Simulation summary

Q: What does r²SCAN give for Ta4Pt2C in Fd-3m, No. 227?
A: The colour parameter L* is 78, the a* (CIELAB colour) is -3, the CIELAB b* is 8 and the C* (CIELAB color) is 8.

Q: What does r2SCAN with HSE06 band edges give for Mg substituting for Al (MgAl) in InAl3P4 in P-43m, No. 215 (under the most favorable growth conditions for the defect) (remark: further charges may be stable)?
A: The defect formation energy with EF halfway between the VBM and CBM is 0.48 eV.

Task: estimate the r²SCAN result for Rb2BiSbO4 in C2, No. 5 (uniaxial [100] strain of +1.5%) (remark: without LO-TO splitting).
Answer: ω_max(Γ) 610 1/cm

Q: What does r2SCAN with spin–orbit coupling give for electrons as charge carriers in Ag2BeSnSe4 in I-42m, No. 121 (remark: The undoped crystal's own electrons and holes change the coefficient by 10 μV/K or more up to 10¹⁹ per cm³ at 600 K and up to 10¹⁹ at 900 K, and the second set's often at heavier doping and lower temperature too. Those values hang on the gap, and on giving electrons and holes the same relaxation time. r2SCAN usually makes a gap too narrow. HSE06 gives these bands a gap of 0.64 eV)?
A: The (PF/τ)_max (300 K, abs(S) ≥ 100 μV/K) is 1.1 ×10¹⁰ W/(m K² s) and the (PF/τ)_max (600 K, abs(S) ≥ 100 μV/K) is 14 ×10¹⁰ W/(m K² s).

Q: What does r²SCAN give for Mg4CuAg2 in R-3m, No. 166?
A: The ⟨q_Bader⟩(Mg) is 1.49 e, the ⟨q_Bader⟩(Cu) is -1.33 e and the ⟨q_Bader⟩(Ag) is -2.32 e.

Task: estimate the r2SCAN with HSE06 band edges result for Si substituting for As (SiAs) in quartz-type BAsO4 in P3_121, No. 152 (remark: further charges may be stable).
Answer: zero-phonon line for electron capture in charge state 0 4.41 eV, Franck–Condon shift for electron capture at charge 0 1.35 eV, ⟨ħω⟩ (e⁻ capture, initial q = 0) 105 meV, lower bound on the electron–phonon coupling strength (Huang–Rhys S) for electron capture at defect charge 0 12.8, classical barrier for nonradiative electron capture in the 0 charge state 1.75 eV and emission peak energy for radiative electron capture in charge state 0 3.07 eV

Q: What does r2SCAN+rVV10 give for RbPrS2 in R-3m (remark: 4f levels left out)?
A: The energy above the hull (EAH) is 0.0 meV/atom and the mass density is 4.08 g cm⁻³.

Task: estimate the r2SCAN with spin–orbit coupling result for SrGa2Te4 in Cccm (remark: The undoped crystal's own electrons and holes change the coefficient by 10 μV/K or more up to 10¹⁸ per cm³ at 600 K and up to 10¹⁹ at 900 K, and the second set's often at heavier doping and lower temperature too. Those values, of which some even have their sign reversed, hang on the gap, and on giving electrons and holes the same relaxation time. r2SCAN usually makes a gap too narrow. HSE06 gives these bands a gap of 0.85 eV).
Answer: Sa (undoped, 600 K) -115 μV K⁻¹, Sa (undoped, 900 K) -103 μV K⁻¹, Seebeck tensor component Sbb at 300 K without doping -503 μV K⁻¹, Seebeck tensor component Sbb at 600 K without doping -269 μV K⁻¹ and Seebeck tensor component Sbb at 900 K without doping -190 μV K⁻¹

Q: What does r²SCAN give for Pd2Au2Zn in I4/mmm, No. 139?
A: The shear elastic modulus is 41.5 GPa, the Young's modulus E is 115 GPa, the Poisson's coefficient ν is 0.38, the mass density is 14.4 g cm⁻³, the incompressibility K is 161 GPa and the elastic anisotropy index Aᵁ is 1.4.

Task: estimate the r²SCAN result for CsTlCaF6 in Imma, No. 74.
Answer: energy above the hull (EAH) 62 meV/atom, cohesive energy per atom 4.08 eV atom⁻¹, mass density 4.30 g cm⁻³ and ΔEf with SOC -2.944 eV atom⁻¹

Q: What does r2SCAN with spin–orbit coupling give for holes in wurtz-stannite Cu2MgSiS4?
A: The absolute Seebeck coefficient S(T = 900 K) at doping level N = 1e+18 cm⁻³ is 755 μV K⁻¹, the absolute Seebeck coefficient S(T = 900 K) at doping level N = 1e+19 cm⁻³ is 557 μV K⁻¹, the absolute Seebeck coefficient S(T = 900 K) at doping level N = 1e+20 cm⁻³ is 361 μV K⁻¹ and the absolute Seebeck coefficient S(T = 900 K) at doping level N = 1e+21 cm⁻³ is 182 μV K⁻¹.

Task: estimate the r2SCAN+rVV10 result for Cs2ZnAt4 in P21/m.
Answer: formation energy from the elements -1.15 eV atom⁻¹

Task: estimate the r2SCAN+rVV10 with HSE06 band edges result for F-43m InAs (110) on top of Fm-3m GeTe (100), fit 3.
Answer: valence band offset Ev(film) − Ev(substrate) -0.760 eV and conduction band offset Ec(film) − Ec(substrate) -0.751 eV

Q: What does r²SCAN give for Mo2Tc in I4/mmm?
A: The spin polarization of the current (negative for minority spin) is 0.00 %, the ωp,min over all directions is 8.03 eV, the maximum plasma frequency over all directions is 8.66 eV, the ρ0λ is 5.2 10⁻¹⁶ Ω m², the ρλ figure of merit along the optimum axis is 4.9 10⁻¹⁶ Ω m² and the ρλ figure of merit along the least favorable axis is 5.9 10⁻¹⁶ Ω m².

Task: estimate the r²SCAN result for La2MgPt3Al4 in P-4m2.
Answer: partial DOS of La 5d states at EF per eV and La atom 0.94, partial DOS of La 4f states at EF per eV and La atom 0.086, partial DOS of Pt 5d states at EF per eV and Pt atom 0.27 and partial DOS of Al 3p states at EF per eV and Al atom 0.67

Task: estimate the PBEsol result for a thin (110)-oriented layer of Ca2PdAu (approximately 10 Å thick, with Sc on the outermost Ca sites).
Answer: density of states within about 0.2 eV of the Fermi energy 0.828 states/eV per atom

Task: estimate the r²SCAN result for Ag2AuBi in Cmcm, No. 63.
Answer: volume-normalised absorption cross-section of a small spherical particle in water over 400–700 nm 15 μm²/μm³ and volume-normalised absorption cross-section of a small spherical particle in water over 700–1350 nm 3.9 μm²/μm³

Q: What does r²SCAN give for Se0.55Ge0.38As0.07 glass (remark: a learned potential made the glass)?
A: The static relative permittivity is 14.1.

Task: estimate the r2SCAN with HSE06 band edges result for a F self-interstitial (F_i) in Sr2NF in Fd-3m, No. 227 (remark: further charges may be stable).
Answer: emission linewidth at 300 K for electron capture by the 0 charge state 0.45 eV

Task: estimate the r2SCAN+rVV10 result for Ge0.49Se0.4Te0.11 glass (remark: a learned potential made the glass).
Answer: ρ 4.953 g cm⁻³, elastic modulus 29.606 GPa, mean number of nearest neighbours 2.993, average bond length 2.533 Å and formation energy -0.083 eV atom⁻¹

Task: estimate the r2SCAN+rVV10 result for a neutral Se monovacancy (VSe) in Cd4Te3Se in I-42m, No. 121.
Answer: M_tot(with vacancy) − M_tot(pristine) 0.00 Bohr magnetons

Q: What does LDA give for Ru2Pt in C2/c, No. 15?
A: The density of states within about 0.2 eV of the Fermi energy is 1.054 states/eV per atom.

Task: estimate the r²SCAN result for the random-alloy phase of W0.5V0.5B in Cmcm, No. 63.
Answer: formation energy from the elements -0.68 eV atom⁻¹

Task: estimate the r²SCAN result for YAlSi in P-6m2.
Answer: ⟨q_Bader⟩(Y) 1.55 e, ⟨q_Bader⟩(Al) 1.11 e and ⟨q_Bader⟩(Si) -2.66 e